Computed values

Within SevenNet-0 (machine-learned potential), Ge4N4SO [Cm] is found to have a cell volume of 300.3 Å³ and a number of formula units Z of 2.
Within r2SCAN+rVV10, CdHgSrF6 [P-6] is found to have a cell volume of 114.8 Å³ and a number of formula units Z of 1.
Within HSE06+D3(BJ), HfSeTe [P3m1] is found to have a cell volume (Z = 3) of 233.2 Å³ and a volume per atom of 25.91 Å³.
Within MACE-MPA-0 (machine-learned potential), ZnBe2Mg2Te5 [R3m] is found to have a cell volume (hexagonal axes, Z = 3) of 682.4 Å³.
Al3CoTi2 [P4/mmm] was studied in MACE-MPA-0 (machine-learned potential), where its cell volume equals 87.80 Å³ and its number of formula units Z equals 1.
Within r2SCAN, In2PdF5 [P4/mmm] is found to have a cell volume (8 atoms) of 149.4 Å³ and a volume per atom of 18.68 Å³.
Within r2SCAN, ZnYGe [P63/mmc] is found to have a cell volume (12 atoms) of 241.6 Å³.
Within r2SCAN+rVV10, C3H10PO3N [P21] is found to have a cell volume of 588.2 Å³ and a number of formula units Z of 4.